DFT results

PBEsol+DMFT gives Al₆Pt₃Ni₂Co [#6] (at the lattice parameters of CoNi₂Cu₃Al₆) an electronic heat capacity coefficient γ of 17.58 mJ/(mol K²).
PBEsol+DMFT predicts that Al₃CuCo₃ [#8] has an electronic heat capacity coefficient γ of 56.798 mJ/(mol K²).